| Formula | Symmetry | Functional | Remark | Result |
|---|---|---|---|---|
| IrCo₃ | P6̄m2, hexagonal | LDA | not the ground state | magnetic moment 4.52 μB/formula unit |
| Rb4Cr3Cl10 | C2 | r2SCAN+U+rVV10 | the magnetic order is undecided | magnetic moment per formula unit 4.00 μB |
| Ti₂TaC₂ | C2/m, monoclinic | r2SCAN | - | net magnetisation per formula unit 0.00 μB |
| AcPdGe | P6₃/mmc, hexagonal | r2SCAN | - | magnetic moment 0.00 μB per formula unit |
| U2B2N | R-3m | r2SCAN | - | net magnetic moment 0.00 μB per formula unit |
| La₇Se₁₀ | Cc, monoclinic | r2SCAN | - | net moment 0.00 μB/formula unit |
| TiCuAl | Amm2, orthorhombic | r2SCAN | - | magnetic moment 1.30 μB/formula unit |
| SrAgVF₆ | P3̄1c, trigonal | r2SCAN | another spin order may be lower | magnetic moment 2.00 μB/formula unit |
| NaSrNbVO₆ | P2₁, monoclinic | r2SCAN | - | magnetic moment per formula unit 1.0 μB |
| ZrCr2N3 | I4/mmm | PBE | not the ground state | magnetic moment 5.64 μB per formula unit |
| CuBi | Pmma | rev-vdW-DF2 | - | total moment μ_tot 0.00 μB per formula unit |
| MgAl₂ | P4/nmm, tetragonal | r2SCAN+rVV10 | - | total magnetic moment 0.00 μB per formula unit |
| Cs₃Bi | Fm3̄m, cubic | r2SCAN | - | net magnetic moment 0.00 μB per formula unit |
| Ca₂SnO₄ | Cmce, orthorhombic | HSE06 | - | total spin moment per formula unit 0.00 μB |
| Zr₅N₄ | I4/m, tetragonal | r2SCAN | - | total spin moment 0.00 μB per formula unit |
| Na₉H₄F₅ | Pmmn, orthorhombic | HSE06+D3 | - | net magnetic moment 0.00 μB per formula unit |
| Cs₇Au₃Sn₄ | P4̄3m, cubic | PBE | - | net magnetic moment 0.00 μB per formula unit |
| Mg2NbNi2As3 | Imm2 | r2SCAN | - | net magnetic moment 0.00 μB per formula unit |
| Co2Se | Cmcm | SCAN+rVV10 | - | magnetic moment per formula unit 2.88 μB |
| BaCuSO₆ | P312, trigonal | PBEsol | another spin order may be lower | net moment per formula unit 0.99 μB |
| Cr₂Be₃Si | P6₃/mmc, hexagonal | r2SCAN | - | net magnetisation per formula unit 0.00 μB |
| Ta₂Nb₃Te₁₀ | P3̄m1, trigonal | r2SCAN+D4 | - | magnetic moment 0.83 μB/formula unit |
| NiCo₅Se₁₂ | C2/m, monoclinic | r2SCAN+rVV10 | - | total magnetic moment per formula unit 0.00 μB |
| post-perovskite Al₂O₃ | - | r2SCAN | - | total spin moment per formula unit 0.00 μB |